Simulation summary

When β-Si3N4 deposited on Si(111) is calculated with r2SCAN+rVV10 (remark: an idealized interface; not checked against measurements), the inverse interfacial capacitance density in the static limit is 11.6 m²/F and the excess equivalent oxide thickness Δt_eq with ions relaxed in the field is 4.0 angstrom.

We ran HSE06 with spin–orbit coupling on Ga4GeSb2Se (space group I-42m, #121) and found that its thermopower S (undoped, T = 300 K) is -580 μV K⁻¹, its thermopower S (undoped, T = 600 K) is -309 μV K⁻¹ and its thermopower S (undoped, T = 900 K) is -213 μV K⁻¹.